DFT results

Calculations on the Cd_Te defect in Cd₃BeTe₄ [#215] with r²SCAN+rVV10 with HSE06 band edges yield an emission FWHM at 300 K for electron capture in charge state +1 of 0.43 eV.